r2SCAN gives Lu7Pt16Cu8Be (space group I4/mmm) a unit cell volume of 1000 Å³ and a number of atoms in the cell of 64.
PBE predicts that TaNbS₅ (space group I4mm, no. 107) has a unit cell volume (14 atoms) of 477.9 Å³.
r2SCAN predicts that La₂MgZn₄Al₃ (space group P4̄m2, no. 115) has a volume of the unit cell of 206.4 Å³, a number of atoms in the cell of 10 and a volume per atom of 20.64 Å³.
GFN1-xTB (tight binding) gives ordered Ge₀.₂Si₀.₈C (space group R3m, no. 160) a conventional cell volume (hexagonal axes) of 344.0 Å³ and a number of atoms in the cell of 30.
r2SCAN predicts that molybdenum phosphide (space group P6̄m2, no. 187) has a unit cell volume (2 atoms) of 28.87 Å³ and a volume per atom of 14.44 Å³.
SevenNet-l3i5 (machine-learned potential) gives Ni₂TlSe₂ (space group I4/mmm, no. 139) a volume of the conventional unit cell of 202.1 Å³ and a number of formula units Z of 2.
r2SCAN gives HfNi5 (space group F-43m) a unit cell volume (Z = 4) of 289.9 Å³.
r2SCAN gives Ra₃In₄O₉ (space group R3̄m, no. 166) a unit cell volume (hexagonal axes) of 760.3 Å³, a number of formula units Z of 3 and a volume per atom of 15.84 Å³.
WC predicts that TaVCN (space group P-3m1) has a cell volume V of 80.26 Å³ and a number of formula units Z of 2.
r2SCAN gives Y₃Co₈Ga (space group R3m, no. 160) a conventional cell volume (hexagonal axes, Z = 3) of 533.2 Å³.
r2SCAN gives LaLuZn₄ (space group F4̄3m, no. 216) a unit cell volume of 463.4 Å³ and a number of atoms in the cell of 24.
PET-MAD-S 1.6 (machine-learned potential) gives WTeMo₂O₁₂ (space group Cm, no. 8) a volume of the conventional unit cell (32 atoms) of 443.8 Å³.
PBEsol gives In2AsBi (space group I-42d) a conventional cell volume of 522.6 Å³ and a number of formula units Z of 4.
r2SCAN gives Y₂ScInN₄ (space group I4/mmm, no. 139) a unit cell volume (16 atoms) of 215.5 Å³.
r2SCAN+rVV10 predicts that GeMoSe₅ (space group Pc, no. 7) has a unit-cell volume of 732.8 Å³, a number of atoms in the cell of 28 and a volume per atom of 26.17 Å³.
r2SCAN gives B2 iron rhodium a unit cell volume (2 atoms) of 26.79 Å³.
PBEsol gives lithium nitrate (space group R32, no. 155) a conventional cell volume (hexagonal axes) of 150.8 Å³, a number of atoms in the cell of 15 and a volume per atom of 10.05 Å³.
PBE+U gives PZT 50/50 (space group Amm2, no. 38) a unit cell volume (20 atoms) of 279.9 Å³.
MACE-MPA-0 (machine-learned potential) predicts that SrPt₂CuSi₂ (space group P3̄m1, no. 164) has a unit cell volume of 110.9 Å³ and a number of formula units Z of 1.
r2SCAN gives Pd₂CuSn (space group P4/mmm, no. 123) a unit-cell volume (4 atoms) of 61.64 Å³.
BLYP predicts that CuAlHfTiO6 (space group R3) has a volume of the unit cell (hexagonal axes) of 329.2 Å³ and a number of formula units Z of 3.
mBEEF predicts that B19 VPt has a volume of the unit cell (Z = 2) of 54.66 Å³.
r2SCAN predicts that Pb2P2S6 (space group P21/c) has a unit-cell volume (Z = 2) of 477.4 Å³.
PBEsol gives Ir4HgGa3 (space group P4/mmm) a conventional cell volume of 116.4 Å³ and a number of formula units Z of 1.
r2SCAN+rVV10 gives Si₂CO₂ (space group P2₁, no. 4) a cell volume of 933.6 Å³, a number of atoms in the cell of 80 and a volume per atom of 11.67 Å³.
rVV10 predicts that C6H7BrO3 (space group P1) has a unit-cell volume of 165.4 Å³, a number of atoms in the cell of 17 and a volume per atom of 9.728 Å³.
MACE-MPA-0 (machine-learned potential) gives Mg₂Co (space group P6₂22, no. 180) a unit-cell volume of 309.0 Å³ and a number of atoms in the cell of 18.
r2SCAN gives Li₂CdSnSe₂Te₂ (space group C2, no. 5) a conventional cell volume (Z = 2) of 469.7 Å³ and a volume per atom of 29.36 Å³.
rigid-ion Morse (force field) predicts that tetragonal zirconia (remark: doubtful: this method may have relaxed the cell to another structure than the given one) has a unit cell volume of 66.04 Å³ and a number of atoms in the cell of 6.
r2SCAN gives nickel a cell volume of 42.04 Å³ and a number of atoms in the cell of 4.
HSE06 predicts that Ba₂Cu₂O₃ (space group C2/m, no. 12) has a unit-cell volume of 298.6 Å³ and a number of atoms in the cell of 14.
PBEsol gives SrMg2O3 (space group Immm) a cell volume V of 146.0 Å³ and a number of atoms in the cell of 12.